| Formula | Symmetry | Theory | Result |
|---|---|---|---|
| KPrSe₂O₈ | P2₁/c | DFT-r2SCAN | volume of the unit cell 720.5 Å³; number of atoms in the cell 48; volume per atom 15.01 Å³ |
| MgZn2Se3 | P3m1 | DFT-PBE | volume of the unit cell 151.4 Å³; number of formula units Z 1; volume per atom 25.24 Å³ |
| epsilon-tricopper antimonide | - | DFT-r2SCAN | volume of the unit cell 116.8 Å³; number of atoms in the cell 8 |
| MnP-type nickel monosilicide | - | PET-OMat (a learned potential that was trained on PBE), at its own relaxed structure and not DFT's | volume of the unit cell (Z = 4) 96.96 Å³ |
| Zn₂Mg₂STe₃ | Pmm2 | PET-MAD-S 1.6 (machine-learned potential) | volume of the unit cell 226.1 Å³; number of formula units Z 1 |
| PbMgP₂ | I-42d | DFT-HSE06 | volume of the unit cell (16 atoms) 419.3 Å³ |
| Ga₂Ag₃ | P-3m1 | DFT-PBEsol | volume of the unit cell (5 atoms) 91.38 Å³ |
| PbAuAs | P2₁3 | DFT-r2SCAN | volume of the unit cell 285.8 Å³; number of atoms in the cell 12 |